First-principles data

NdAlB₂O₆ [No. 148] / DFT (r2SCAN) / unit-cell volume (hexagonal axes): 308.4 Å³ / number of formula units Z: 3 / volume per atom: 10.28 Å³
Sn₄SiCGe₄ [No. 44] / DFT-PBEsol / unit cell volume: 476.5 Å³ / number of formula units Z: 2
BeSiAs₂ [No. 26] / DFT (r2SCAN) / volume of the unit cell: 151.5 Å³ / number of atoms in the cell: 8
Ca3NdMn4O12 [Pm] / DFT (r2SCAN) / cell volume: 213.2 Å³ / number of formula units Z: 1
MoCo₃ intermetallic [No. 221] / DFT (LDA) / cell volume: 43.30 Å³ / number of formula units Z: 1 / volume per atom: 10.82 Å³
L21 SnZrPd₂ / optB86b-vdW / unit cell volume (Z = 4): 285.8 Å³
YbSc3 [Pm-3m] / DFT (r2SCAN) / unit-cell volume (4 atoms): 108.7 Å³
Ti3Sn [Cmcm] / PET-MAD-S 1.6 (machine-learned potential) / unit cell volume (Z = 4): 287.6 Å³
Cs₄OF₂ [No. 65] / r2SCAN+rVV10 / unit cell volume (14 atoms): 415.0 Å³
nickel zirconium sulfide (Ni₂ZrS₄) [No. 65] / DFT (r2SCAN) / unit cell volume (Z = 2): 245.1 Å³ / volume per atom: 17.51 Å³
MgCd2Se3 [P-3m1] / DFT-PBEsol / volume of the unit cell (6 atoms): 130.5 Å³
VO(AsO4) [P4/n] / DFT-PBE / unit cell volume (14 atoms): 206.5 Å³
CaZn2Sb2 [P-3m1] / DFT-PBEsol / conventional cell volume (Z = 1): 124.1 Å³
zirconium tungsten molybdenum oxide (ZrWMoO₇) [No. 2] / r2SCAN+rVV10 / unit cell volume: 478.0 Å³ / number of formula units Z: 4
chalcopyrite zinc silicon arsenide / DFT-PBE / unit cell volume (16 atoms): 354.9 Å³
Na₆K₃As₂P [No. 71] / HSE03 / cell volume V: 588.4 Å³ / number of atoms in the cell: 24 / volume per atom: 24.52 Å³
lanthanum nickel bismuth oxide (LaNiBiO) [No. 129] / DFT-PBEsol / unit cell volume: 155.4 Å³ / number of formula units Z: 2
ordered Hf₀.₅Zr₀.₅O₂ [No. 115] / DFT (r2SCAN) / unit cell volume: 66.62 Å³ / number of atoms in the cell: 6 / volume per atom: 11.10 Å³
monoclinic scandium oxyfluoride [No. 14] / DFT (r2SCAN) / unit cell volume (Z = 4): 137.0 Å³
ruthenium nickel germanide (RuNiGe) [No. 129] / DFT (r2SCAN) / unit cell volume (Z = 2): 78.79 Å³
thulium scandium platinum boride (TmScPt₆B₂) [No. 99] / DFT-PBE / cell volume: 155.5 Å³ / number of formula units Z: 1
HfPdZn₂ intermetallic [No. 216] / hybrid DFT (HSE06) / cell volume: 257.1 Å³ / number of atoms in the cell: 16
ZrHf2TiO8 [C222] / DFT-PBE / volume of the conventional unit cell: 327.5 Å³ / number of formula units Z: 2
MnHfN2 [P3m1] / r2SCAN+rVV10 (remark: doubtful: a missing or small moment may come from starting with too little spin, or none) / cell volume (4 atoms): 43.37 Å³
rubidium lead oxide (Rb₂PbO₂) [No. 19] / DFT-PBEsol / cell volume: 491.1 Å³ / number of atoms in the cell: 20
CsMgAlTe3 [C2/c] / r2SCAN+rVV10 / volume of the unit cell: 3587 Å³ / number of formula units Z: 16
1T-hafnium diselenide [No. 164] / PBE+D3(BJ) / cell volume V (3 atoms): 72.56 Å³
Hf₂Au intermetallic [No. 139] / DFT-PBEsol (remark: doubtful) / volume of the unit cell (Z = 2): 118.4 Å³ / volume per atom: 19.73 Å³
tantalum diboride [No. 141] / vdW-DF3-opt2 / unit cell volume (12 atoms): 109.8 Å³
rocksalt lead telluride / GFN1-xTB (tight binding) / volume of the conventional unit cell (Z = 4): 241.6 Å³
RbSbF6 [R-3] / DFT (r2SCAN) / unit cell volume (hexagonal axes): 386.6 Å³ / number of atoms in the cell: 24 / volume per atom: 16.11 Å³
GeGaSbTe₄ [No. 160] / rVV10 / cell volume (hexagonal axes): 632.1 Å³ / number of formula units Z: 3